Simulation summary

PET-OMAD-S (machine-learned potential) predicts that chalcopyrite CuInSe$_2$ has a cell volume of 385.5 Å³ and a number of formula units Z of 4.